{"compound": "marcasite-type ruthenium ditelluride", "space_group": "Pnnm", "method": "GGA-PBEsol", "unit cell volume (6 atoms) [Å³]": 136.5}
{"compound": "PtSc6SeS", "space_group": "P-6", "method": "DFT-LDA", "unit cell volume [Å³]": 165.1, "number of formula units Z": 1}